According to MACE-MPA-0 (machine-learned potential), h-BN-type magnesium oxide has a cell volume V (Z = 2) of 44.95 Å³.